Calculated properties

Q: What does DFT (r2SCAN) give for FeRh2In in Fm-3m, No. 225?
A: The mean atomic volume is 15 A^3/atom.

Task: estimate the hybrid DFT (HSE06) result for Sr4MnSnO8 in P4/mmm, No. 123.
Answer: calculated minimum direct energy gap 1.91 eV and calculated fundamental gap including spin–orbit effects 1.91 eV

Q: What does DFT (r2SCAN) give for LiPN2 in I-42d, No. 122?
A: The compression modulus is 145 GPa.

Task: estimate the DFT (r2SCAN) result for Sr2Ni2ZrS5 in C2/m.
Answer: Sr RMS displacement per axis at 0 K 0.046 angstrom, Ni RMS displacement per axis at 0 K 0.048 angstrom, Zr RMS displacement per axis at 0 K 0.041 angstrom and S RMS displacement per axis at 0 K 0.051 angstrom

Q: What does r²SCAN+rVV10 give for As3Se4 in R-3m?
A: The lattice strain on going from bulk to free-standing monolayer is -0.4 %, the centre-to-centre layer separation in the crystal is 12.01 angstrom and the minimum interlayer atom–atom distance is 3.58 angstrom.

Task: estimate the r²SCAN with spin–orbit coupling result for CsMnSb in P4/nmm, No. 129.
Answer: MCA constant 0.67 MJ/m³ and MAE 0.42 meV per magnetic atom

Q: What does r²SCAN+rVV10 give for C6H10Cl4CuN8 in P2_1/c, No. 14?
A: The hole effective mass along [001] is 1.0 m_0 and the hole effective mass along the b axis is 2.3 m_0.

Q: What does DFT (r2SCAN) give for cubic perovskite RbMgF3 in Pm-3m?
A: The constant-volume temperature coefficient of the bandgap at 300 K is -1.39 meV/K, the band gap ZPR at fixed lattice parameters is -725 meV and the electron-phonon renormalization of the band gap at 300 K (fixed lattice) is -948 meV.